Task: estimate the r2SCAN+rVV10 result for F3HgTl (Pnma, orthorhombic).
Answer: unit cell volume (Z = 4) 350.2 Å³

Task: estimate the r2SCAN result for SrCu2Cd2 (C2/m).
Answer: unit cell volume (Z = 2) 219.2 Å³